First-principles data

## Ga₃BaSi (I4mm, tetragonal)
DFT (r2SCAN) results
unit cell volume (10 atoms): 219.0 Å³

## MoBa₂O₅ (I4mm, tetragonal)
AM05 results
unit cell volume (16 atoms): 290.1 Å³

## ThK₂F₆ (I4/mmm, tetragonal)
PBE0 results
unit-cell volume (18 atoms): 497.5 Å³

## W₂InAlO₈ (P3̄m1, trigonal)
PET-OMat-S (machine-learned potential) results
conventional cell volume: 208.1 Å³
number of formula units Z: 1
volume per atom: 17.35 Å³

## BaNaSF (P4/nmm)
DFT (r2SCAN) results
conventional cell volume (Z = 2): 179.9 Å³

## TaSnGaS₅ (P3̄, trigonal)
r2SCAN+rVV10 results
unit cell volume (64 atoms): 1391 Å³
volume per atom: 21.73 Å³

## RhRuBaP₂ (I4̄m2, tetragonal)
LAK results
volume of the unit cell: 207.0 Å³
number of formula units Z: 2

## Cr2GeC MAX phase (P63/mmc)
DFT (r2SCAN) results
cell volume V (8 atoms): 93.28 Å³

## V3NbFe2 (P4/mmm)
DFT-LDA results
unit cell volume (Z = 1): 74.19 Å³

## NaIn(TeO3)2 (Pbca)
r2SCAN+rVV10 results
volume of the unit cell: 1183 Å³
number of atoms in the cell: 80
volume per atom: 14.79 Å³

## tantalum digermanide (TaGe₂) (Fddd, orthorhombic)
PET-OMAD-S (machine-learned potential) results
volume of the unit cell: 846.2 Å³
number of formula units Z: 16

## Pd2OCl2 (I41/amd)
hybrid DFT (HSE06) results
conventional cell volume: 403.8 Å³
number of atoms in the cell: 20

## InAl4Sb4As (R3m)
PET-OMat-S (machine-learned potential) results
volume of the conventional unit cell (hexagonal axes): 900.0 Å³
number of atoms in the cell: 30

## NbY₂KO₆ (C2/m, monoclinic)
DFT (r2SCAN) results
unit cell volume: 557.3 Å³
number of atoms in the cell: 40
volume per atom: 13.93 Å³

## MoLiPO₅ (Pnma, orthorhombic)
DFT-LDA results
cell volume V: 344.1 Å³
number of atoms in the cell: 32

## BeNa2GeO4 (I-4)
SevenNet-0 (machine-learned potential) results
volume of the conventional unit cell: 185.8 Å³
number of atoms in the cell: 16
volume per atom: 11.61 Å³